We ran OFR2 on InCu₂Ca (R3̄m, rhombohedral) and found that its density of states within about 0.2 eV of the Fermi energy is 0.405 states/eV per atom and its average electron speed at the Fermi level is 7.734 10⁵ m/s. We ran DFT-r2SCAN on NaNdSe₂O₈ (I4̄m2, tetragonal) (remark: 4f levels left out) and found that its energy above the hull (EAH) is 0.0 meV/atom and its density is 4.46 g/cc. When ordered ZnGe₀.₅Si₀.₅N₂ (I4̄, tetragonal) is calculated with DFT-r2SCAN, the shear modulus is 115 GPa, the Young's modulus E is 289 GPa, the Poisson's coefficient ν is 0.26, the density is 5.55 g/cc, the bulk modulus (K) is 202 GPa and the universal anisotropy index A^U is 0.92. When TlSb₅S₈ (Pc, monoclinic) is calculated with r²SCAN+rVV10, the shortest Sb–S bond length is 2.42 angstrom and the shortest Tl–S bond length is 3.13 angstrom. We ran DFT-PBEsol on Ti₂ScN₃ (Immm, orthorhombic) and found that its volume is 9.8 A^3/atom. We ran r²SCAN+rVV10 with HSE06 band edges on an arsenic dopant on a selenium site (As_Se) in GaSe₂ (P1, triclinic) (site 1a at 0.5 0.89 0.24) and found that its unpaired-electron count n_unp at a net charge of 0 is 1 and its unpaired-electron count n_unp at a net charge of -1 is 0.00. We ran r²SCAN+U on MnBiPbO₄ (Pc, monoclinic) and found that its density is 7.90 g/cc and its formation energy with respect to competing phases is 14 meV/atom. We ran r²SCAN with HSE06 band edges on a TaSi₂ contact on AlGaN₂(0001̄) (remark: this method failed its lab check) and found that its n-type SBH is 0.89 eV and its p-type SBH is 3.30 eV. When cubic LaCd(100) grown on delafossite CuCrO₂(11̄02) is calculated with r²SCAN+rVV10, the shortest interatomic distance across the interface is 2.33 angstrom and the potential step due to the interface dipole is -0.66 eV. When Zn₃RuMg (P2/m, monoclinic) is calculated with DFT-r2SCAN, the E_f is -0.10 eV atom⁻¹. When TcNa₂CsO₄ (I4̄2m, tetragonal) is calculated with DFT-r2SCAN, the energy above the hull (EAH) is 50 meV/atom, the cohesive energy is 4.28 eV atom⁻¹ and the density is 4.01 g/cc. When orthorhombic ZnAs is calculated with DFT-r2SCAN, the density is 6.00 g/cc, the formation energy with respect to competing phases is 23 meV/atom and the cohesive energy is 2.37 eV atom⁻¹. We ran DFT-r2SCAN on the 193Ir Mössbauer spectrum of FeCoIr4 (Cmc21) and found that its ⟨δ⟩ relative to Ir metal is 0.35 mm/s. When the (111) surface of rock-salt YbS (Fm-3m) (ending in half a plane of S over Yb) is calculated with DFT-r2SCAN, the S surface-atom displacement along the outward normal, referenced to the slab center is -0.15 angstrom. When Ag₂Ca₃Sr₄ (C2/m, monoclinic) is calculated with DFT-r2SCAN, the cohesive energy is 2.25 eV atom⁻¹ and the density is 3.05 g/cc. We ran r²SCAN with spin–orbit coupling on C₁₆H₁₃Br₂NO (P2₁/m, monoclinic) and found that its SOC-induced valence-band spin splitting is 0.00 meV, its valence-band linear Rashba/Dresselhaus spin-splitting coefficient is 0.00 eV Å, its spin splitting ΔCB is 0.00 meV and its conduction-band spin-splitting constant α is 0.00 eV Å.